In4ZnCdO8 (F-43m) by r2SCAN => volume of the unit cell (56 atoms) 746.1 Å³
CaGaO4B (Ccc2) by r2SCAN => unit cell volume 751.5 Å³, number of atoms in the cell 56
Sc5MgIn3 (P63/mcm) by r2SCAN => conventional cell volume (18 atoms) 409.7 Å³
Sc3AgIn2 (P4/mmm) by r2SCAN => cell volume (6 atoms) 129.4 Å³
Hg3CaF8 (Pm-3m) by r2SCAN => unit cell volume (12 atoms) 168.6 Å³
Ta3AlN6 (Ibca) by r2SCAN => cell volume V (Z = 8) 892.0 Å³, volume per atom 11.15 Å³
PrKS2 (R-3m) by PBEsol => conventional cell volume (hexagonal axes, Z = 3) 321.5 Å³
SnSi (Pmma) by PBE => unit cell volume 220.4 Å³, number of formula units Z 4
rocksalt PbSe (Fm-3m) by GFN1-xTB (tight binding) => volume of the conventional unit cell 207.9 Å³, number of atoms in the cell 8, volume per atom 25.99 Å³
Pd2Si (P-62m) by PBEsol => cell volume (Z = 3) 124.8 Å³
H3S2 (P1) by r2SCAN+rVV10 => cell volume V 148.7 Å³, number of formula units Z 2
Pd2NbCd (P4/mmm) by HSE06 => unit cell volume (4 atoms) 65.89 Å³
CoNa3F6 (R-3) by r2SCAN+U => unit cell volume (hexagonal axes) 789.6 Å³, number of atoms in the cell 60
Al5TaTi4 (P4/mmm) by EAM (force field) (remark: doubtful: it relaxed to a cell whose proportions differ from the given one's by over 8%) => unit-cell volume 174.6 Å³, number of formula units Z 1, volume per atom 17.46 Å³
wurtzite InP (P63mc) by r2SCAN => unit cell volume (4 atoms) 102.9 Å³, volume per atom 25.73 Å³
Ni2Te4I (C2) by r2SCAN+rVV10 => unit-cell volume (28 atoms) 731.9 Å³